First-principles data

- Zr<sub>3</sub>HfO<sub>8</sub> in I-42m, Cr-for-Hf substitution: HSE06 hybrid DFT (+2/+1) CTL above the VBM 1.60 eV, (+2/+1) CTL below the CBM 4.24 eV, (+1/0) CTL above the VBM 1.69 eV, (+1/0) CTL below the CBM 4.14 eV, (0/−1) CTL above the VBM 2.34 eV, (0/−1) CTL below the CBM 3.50 eV
- Mg3BN3 in P63/m: r2SCAN meta-GGA modulus of the boron nuclear quadrupole coupling e²Qq/h 2.35 MHz, highest zero-field quadrupole resonance frequency of the B nuclei 1.18 MHz, electric field gradient V<sub>zz</sub> at N -2.58 ×10²¹ V/m², EFG asymmetry (N) 0.64, modulus of the nitrogen nuclear quadrupole coupling e²Qq/h 1.28 MHz, highest zero-field quadrupole resonance frequency of the N nuclei 1.16 MHz